First-principles data

- melt-quenched amorphous Si$_{0.5}$C$_{0.319}$N$_{0.181}$:H (6 at.% H, density 2.497 g/cm³): r2SCAN with HSE06's shift (remark: a learned potential made the glass; this method failed a lab check: refractive index) index of refraction (n) for 633 nm light 2.606
- melt-quenched amorphous IGO (In:Ga = 52:48): r2SCAN with HSE06's shift (remark: a learned potential made the glass) index of refraction (n) for 633 nm light 2.012
- melt-quenched amorphous B$_{0.391}$C$_{0.333}$N$_{0.275}$:H (31 at.% H, density 2.721 g/cm³): r2SCAN with HSE06's shift (remark: a learned potential made the glass; this method failed a lab check: refractive index) index of refraction (n) for 633 nm light 2.457